Calculated properties

r2SCAN+rVV10 with HSE06 band edges gives the hexagonal BN(0001)/tetragonal PbTiO3(100) heterointerface a barrier height for holes going from BN to PbTiO3 of -0.84 eV and a barrier height for electrons going from PbTiO3 to BN of 1.82 eV. r2SCAN+rVV10 with HSE06 band edges gives the hexagonal MoTe2(0001)/CaZn2P2(0001) heterointerface a barrier height for holes going from MoTe2 to CaZn2P2 of -0.57 eV and a barrier height for electrons going from CaZn2P2 to MoTe2 of -0.86 eV. r2SCAN+rVV10 with HSE06 band edges predicts that the BiFeO3(11-20)/MgAl2O4(110) heterointerface has a barrier height for holes going from BiFeO3 to MgAl2O4 of 1.48 eV and a barrier height for electrons going from MgAl2O4 to BiFeO3 of -2.41 eV. r2SCAN+rVV10 with HSE06 band edges predicts that the ScF3(100)/BiOCl(001) heterointerface has a barrier height for holes going from ScF3 to BiOCl of -2.92 eV and a barrier height for electrons going from BiOCl to ScF3 of 2.51 eV. r2SCAN+rVV10 with HSE06 band edges predicts that the Mg4Nb2O9(0001)/CdTe(111)B heterointerface has a barrier height for holes going from Mg4Nb2O9 to CdTe of -2.80 eV and a barrier height for electrons going from CdTe to Mg4Nb2O9 of 1.15 eV. HSE06 predicts that the CuAlTe2(001)/CdSnAs2(100) heterointerface, coincidence cell 2 (remark: not checked against measurements) has a barrier height for holes going from CuAlTe2 to CdSnAs2 of 0.34 eV and a barrier height for electrons going from CdSnAs2 to CuAlTe2 of 2.26 eV. r2SCAN+rVV10 with HSE06 band edges predicts that the Cu2O(110)/tetragonal GeO2(110) heterointerface, coincidence cell 2 has a barrier height for holes going from Cu2O to GeO2 of 3.47 eV and a barrier height for electrons going from GeO2 to Cu2O of 1.67 eV. r2SCAN+rVV10 with HSE06 band edges predicts that the monoclinic Ga2O3(100)/AcOBr(001) heterointerface has a barrier height for holes going from Ga2O3 to AcOBr of -0.15 eV and a barrier height for electrons going from AcOBr to Ga2O3 of -1.17 eV.